Computed values

Ti₃Pt₂NiSi₃ in Imm2 was studied in DFT (r2SCAN), where its unit-cell parameter a equals 4.070 angstrom, its unit cell dimension b equals 12.21 angstrom, its cell length c equals 5.789 angstrom, its crystallographic density Dx equals 7.814 g cm⁻³, its mean distance to the closest neighbouring atom equals 2.448 angstrom and its shortest interatomic contact equals 2.407 angstrom.
Within DFT (r2SCAN), Ga₂Te₅ in I4/m ((001) biaxial strain, ε = +1.2%) is found to have a unit-cell parameter a of 8.240 angstrom, a cell length c of 6.896 angstrom, a crystallographic density Dx of 5.514 g cm⁻³, a mean distance to the closest neighbouring atom of 2.709 angstrom, a minimum first-shell coordination distance d_min of Ga of 2.653 angstrom and a longest Ga–X distance (X = first-shell neighbor) of 2.653 angstrom. Experimentally, unstrained Ga2Te5 (tetragonal, I4/m) has a = 7.913, c = 6.848 Å and a density of 5.85 g/cm³ (single crystal, directly measured density).